La2Pd3AuP4 [C222], substitutional arsenic impurity at the phosphorus site (As_P) (site 2 of 3), sublattice concentration 1/12; PET-OMat-S (machine-learned potential); substitution energy 0.26 eV
FeV2O4 [Fd-3m]; LDA; isotropic shear modulus 41.0 GPa; isotropic Young's modulus 116 GPa; isotropic Poisson's ratio 0.410; elastic constant C11 279 GPa; elastic constant C12 183 GPa; elastic constant C13 183 GPa
ScMg3Cu4 [P4/mmm]; r²SCAN; interband ε2 (0.5 eV) 86; interband ε2 (0.75 eV) 61; interband ε2 (1 eV) 29; interband ε2 (1.25 eV) 17; interband ε2 (1.5 eV) 14; interband ε2 (2 eV) 14
MgGa6Sn2 [C2/m]; r²SCAN; colour CIELAB (L*) 94; colour CIELAB (a*) 0.00; colour CIELAB (b*) 0.00; colour CIELAB (C*) 0.00
HgZn4BeTe6 [P-42_1m], (001) surface; r²SCAN+rVV10; surface energy 0.49 J/m2
C2H7N3O2 [P-1], at 3 GPa; MS1 (remark: doubtful); hole mass (harmonic mean over directions) 2.968 m_e
Mg2MnFe3 [R-3m]; r²SCAN; bulk modulus 76 GPa
Y3Rh2Si4 [C2/m]; r²SCAN; elastic constant (C46) 1.4 GPa
amorphous Hf0.65La0.19Mg0.16O1.08N0.44; r²SCAN (remark: a learned potential made the glass); static dielectric constant 21.7
C22H32MnN12O10 [P-1]; r²SCAN+rVV10; nearest neighbours (O–H) 0.98 Å; nearest neighbours (C–H) 1.08 Å; nearest neighbours (C–O) 1.23 Å; nearest neighbours (N–N) 1.31 Å; nearest neighbours (C–N) 1.33 Å; nearest neighbours (C–C) 1.38 Å
Tl2HgSnS4 [C2], lattice parameters set to Cs2HgSnS4 values; HSE06; calculated smallest direct gap 2.699 eV; hole mass (harmonic mean over directions) 0.953 m_e
VMn2Co [P4/mmm]; r²SCAN; mean Bader charge (V) 0.59 e; mean Bader charge (Mn) -0.04 e; mean Bader charge (Co) -0.52 e